| Compound | Symmetry | Case | Functional | ρ_calc [g/cc] | Nearest-neighbor distance averaged over all atoms [Å] | Minimum distance from Os to its nearest neighbors [Å] | Longest Os bond length in the first coordination shell [Å] | out-of-plane strain normal to (0001) [%] |
|---|---|---|---|---|---|---|---|---|
| Na2OsCl6 | R-3 | -1% biaxial strain in the (0001) plane | r2SCAN+rVV10 | 3.575 | 2.432 | 2.343 | 2.343 | 0.796 |